Calculated properties

compound	symmetry	method	remark	net moment [μB/atom]
antifluorite lithium sulfide	Fm-3m, No. 225	GGA-PBEsol	-	0.00
NiMn2VO6	P1	r2SCAN+U	-	0.70
Ni2PdO3	P-3m1, No. 164	r2SCAN+U+rVV10	-	0.00
AlCrO2(OH)2	Pm	r2SCAN+U	-	0.00
BaMnSiTe4	I-4	r2SCAN+rVV10	-	0.00
LiLaRh4B4	F222, No. 22	GGA-PBE	-	0.00
copper diselenite	C2/c, No. 15	r2SCAN+rVV10	-	0.00
TeO3	Imma	r²SCAN	-	0.00
Mg2Hf5S8	P2/m, No. 10	r²SCAN	-	0.00
RbCrF4	P4/mbm, No. 127	r2SCAN+U	-	0.00
TlY2F7	C2/m	GGA-PBE	-	0.00
Ti2CuN	P63/mmc, No. 194	r²SCAN	-	0.00
Sr3Pd2Bi2S	R-3m, No. 166	r²SCAN	-	0.00
SrLuCuTe3	Cmcm, No. 63	r2SCAN+rVV10	-	0.00
LaScSi	I4/mmm	r2SCAN+rVV10	-	0.33
CsTl3Te4	I422, No. 97	r2SCAN+rVV10	-	0.00
Li2CrO3	C2/c, No. 15	r²SCAN	-	0.33
Na3AgO2	Ibam, No. 72	r²SCAN	-	0.00
Mg2MnAl2N5	C2, No. 5	r2SCAN+rVV10	-	0.20
NaW2O6F	Imma	r²SCAN	-	0.00
ScHfNi2	Fm-3m, No. 225	r²SCAN	-	0.00
LaRuIr2Si2	Imma, No. 74	r²SCAN	-	0.03
beta-MgPd3	Pm-3m, No. 221	r²SCAN	-	0.00
Pb2Bi2Te5	P-3m1, No. 164	r2SCAN+rVV10	-	0.00
hollandite titanium dioxide	I4/m, No. 87	r²SCAN	-	0.00
ZrNb3	P4/nmm, No. 129	r²SCAN	-	0.00
TiRh5Ir4	C2/m, No. 12	r²SCAN	-	0.00
A-type lanthanum oxide	-	GGA-PBEsol	-	0.00
RaAc2Sn2GeO10	P4/mmm, No. 123	HSE	-	0.00
KNa2BP2	P42/mnm, No. 136	r2SCAN+rVV10	-	0.00
ScNb2As	Cmcm, No. 63	r²SCAN	-	0.00
NpTcB4	Pbam, No. 55	r²SCAN	the magnetic order is undecided	0.51